DFT results

## lutetium tantalate (space group P2/c)
rev-vdW-DF2 results
volume of the conventional unit cell: 144.1 Å³
number of formula units Z: 2